DFT results

PET-OMat-S+D3(BJ) (machine-learned potential) run on C16H12N8Te2 in P-1, triclinic finished: volume of the conventional unit cell = 423.0 Å³, number of atoms in the cell = 38
HISS+SOC run on BeCd2Te3 in Cc finished: volume of the conventional unit cell (24 atoms) = 718.4 Å³, volume per atom = 29.93 Å³
PBE+D3 run on lanthanum diiodide in I4/mmm, tetragonal finished: volume of the conventional unit cell = 215.1 Å³, number of formula units Z = 2, volume per atom = 35.84 Å³
vdW-DF3-opt2 run on GaTb4SbS9 in Aea2, orthorhombic finished: volume of the conventional unit cell = 2596 Å³, number of formula units Z = 8, volume per atom = 21.63 Å³
r²SCAN+rVV10 run on CsPO2S in P2_1/c, monoclinic finished: volume of the conventional unit cell = 446.0 Å³, number of formula units Z = 4, volume per atom = 22.30 Å³
DFT-HSE06 run on CuBa2LiP2 in P-6m2, hexagonal finished: volume of the conventional unit cell (6 atoms) = 146.1 Å³
DFT-PBE run on Pt2Ho3Si3 in Cmcm, orthorhombic finished: volume of the conventional unit cell = 621.1 Å³, number of formula units Z = 4
DFT-PBEsol run on Ca5B3O9F in Cm, monoclinic finished: volume of the conventional unit cell (36 atoms) = 447.5 Å³, volume per atom = 12.43 Å³
DFT-r2SCAN run on barium hexafluorostannate in R-3, rhombohedral finished: volume of the conventional unit cell (hexagonal axes, Z = 3) = 350.6 Å³
DFT-r2SCAN run on Mo6W5Sc in Immm, orthorhombic finished: volume of the conventional unit cell = 383.3 Å³, number of formula units Z = 2, volume per atom = 15.97 Å³
DFT (LDA) run on GaBAsSb in R3m finished: volume of the conventional unit cell (hexagonal axes, Z = 3) = 237.5 Å³
r²SCAN+rVV10 run on In10Rb3Sb7 in Cc, monoclinic finished: volume of the conventional unit cell (80 atoms) = 2790 Å³, volume per atom = 34.88 Å³
DFT-PBEsol run on Ni8SbP2 in C2/m, monoclinic finished: volume of the conventional unit cell = 256.8 Å³, number of atoms in the cell = 22, volume per atom = 11.67 Å³
rigid-ion Morse (force field) run on calcium titanate in P4/mbm, tetragonal finished: volume of the conventional unit cell (Z = 2) = 112.8 Å³, volume per atom = 11.28 Å³
DFT-PBEsol run on GaAl2LaN4 in Pmm2, orthorhombic finished: volume of the conventional unit cell = 102.3 Å³, number of formula units Z = 1, volume per atom = 12.78 Å³
vdW-DF3-opt2 run on 4H-zinc sulphide finished: volume of the conventional unit cell = 156.5 Å³, number of formula units Z = 4, volume per atom = 19.56 Å³